First-principles data

AMSET without the carriers' screening of phonons (r²SCAN's bands fitted to HSE06's, with spin-orbit coupling) run on AgZnGaSe3 in Cm finished: mobility of electrons at 600 K by AMSET = 203 cm²/(V s), peak power factor with electrons at 600 K by AMSET = 5.1 μW/(cm K²), Seebeck coefficient with 10¹⁹ electrons per cm³ at 600 K by AMSET = -149 μV/K, peak figure of merit with electrons at 600 K for an assumed lattice = 0.25, mobility of electrons at 600 K by AMSET along the second-best axis = 193 cm²/(V s), rate at which polar phonons scatter electrons in the pure crystal at 600 K = 57.8 per ps
AMSET without the carriers' screening of phonons (r²SCAN's bands fitted to HSE06's, with spin-orbit coupling) run on orthorhombic CaPdP2O7 in Imma finished: mobility of electrons at 600 K by AMSET = 0.0 cm²/(V s), peak power factor with electrons at 600 K by AMSET = 0.3 μW/(cm K²), Seebeck coefficient with 10¹⁹ electrons per cm³ at 600 K by AMSET = -522 μV/K, peak figure of merit with electrons at 600 K for an assumed lattice = 0.02, mobility of electrons at 600 K by AMSET along the second-best axis = 0.0 cm²/(V s), rate at which polar phonons scatter electrons in the pure crystal at 600 K = 1454.3 per ps
AMSET without the carriers' screening of phonons (r²SCAN's bands fitted to HSE06's, with spin-orbit coupling) run on Hg2BeTe3 in Cmc21 finished: mobility of electrons at 600 K by AMSET = 275 cm²/(V s), Seebeck coefficient with 10¹⁹ electrons per cm³ at 600 K by AMSET = -122 μV/K, mobility of electrons at 600 K by AMSET along the second-best axis = 270 cm²/(V s), rate at which polar phonons scatter electrons in the pure crystal at 600 K = 55.3 per ps, share of polar phonons in the pure crystal's scattering of electrons at 600 K = 96 %, conductivity with 10¹⁹ electrons per cm³ at 600 K by AMSET = 272 S/cm